Computed values

r2SCAN run on Ba2HfNbN4 (P4mm) (remark: elastically unstable) finished: volumetric mass density = 7.15 g/cc
RPA@r²SCAN run on Zn2NF (No. 141) finished: formation enthalpy = -0.9 eV per atom
r2SCAN run on YAm5N6 (No. 12) finished: ⟨V_Bader⟩(Y) = 13.4 Å^3, ⟨V_Bader⟩(Am) = 17.9 Å^3, ⟨V_Bader⟩(N) = 13.8 Å^3
r2SCAN run on Nb2Mn3Al (No. 194), NSP calculation finished: atomic volume = 14 A^3/atom
r2SCAN run on LiMgInMo3O12 (No. 2) finished: average electron effective mass = 5.10 mₑ
r2SCAN run on Cs3Ta(O2)4 (No. 121) finished: elastic constant C11 = 65.1 GPa, elastic constant C12 = 22.7 GPa, elastic constant C13 = 15.9 GPa, elastic constant C33 = 43.7 GPa, elastic constant C44 = 8.7 GPa, elastic constant C66 = 9.0 GPa
r²SCAN+rVV10 run on AgInS2 (No. 31) finished: Fermi-level density of states = 0.033 per eV per atom
r2SCAN run on V2H (No. 141) finished: Eliashberg coupling constant λ = 0.67, percentage of the electron-phonon coupling constant λ from the three lowest branches = 28 %, critical temperature for superconductivity = 5.6 K, superconducting critical temperature T_c (anisotropic calculation) = 6.6 K, McMillan T_c = 6.3 K, T_c^AD = 6.5 K
r2SCAN run on La2ZrPt4Ge3 (No. 115) finished: reflectivity (450 nm) = 45 %, reflectivity (550 nm) = 41 %, reflectivity (633 nm) = 45 %, reflectivity (650 nm) = 46 %
r2SCAN run on Ca2MgGa7 (No. 115) finished: average interband dielectric loss factor ε″ over the 800–2500 nm band = 23
r²SCAN+U+rVV10 run on CsRb2CoCl5 (I4/mcm) finished: formation enthalpy = -1.9 eV per atom
HSE06+D3(BJ) run on AlB7N4P4 (No. 8), isolated sheet, number of layers: 2 finished: theoretical band gap = 0.0 eV
r2SCAN run on BaRh3Ge2 (Imma) finished: unscreened Drude plasma energy = 3.84 eV, lowest bare plasma energy over all polarisations = 2.46 eV, lowest plasmon frequency = 11.86 eV, fraction of incident sunlight absorbed by an opaque specimen = 46 %, daylight transmission at 10 nm thickness = 26 %, hyperbolic window width = 0.00 eV
r2SCAN run on Mg6In3Al (No. 164) finished: V_zz at the Al nucleus = -1.87 ×10²¹ V/m², asymmetry parameter η of the Al EFG tensor = 0.00, Al quadrupolar coupling constant C_Q (absolute value) = 6.63 MHz, max. NQR freq. (Al) = 1.99 MHz
r²SCAN+U run on ZnInMoF6 (No. 149) finished: E above hull = 63 meV/atom, volumetric mass density = 4.20 g/cc
r2SCAN run on Eu3HgO (No. 221) finished: shear modulus G = 27 GPa, E = 70 GPa